Task: estimate the r²SCAN result for SnIn4Ag3Sr2 (P-4m2, tetragonal) (remark: metallic, and in good metals electrons carry most of the heat).
Answer: longitudinal wave speed cL 3.24 km s⁻¹, vt 1.50 km s⁻¹, Debye-averaged speed of sound 1.69 km s⁻¹, Debye characteristic temperature 170 K and minimum lattice thermal conductivity κ_min 0.40 W/mK

Q: What does r²SCAN give for NaCl-type GdN?
A: The longitudinal wave speed cL is 5.80 km s⁻¹, the vt is 3.51 km s⁻¹, the Debye-averaged speed of sound is 3.88 km s⁻¹, the Debye characteristic temperature is 464 K and the minimum lattice thermal conductivity κ_min is 1.2 W/mK.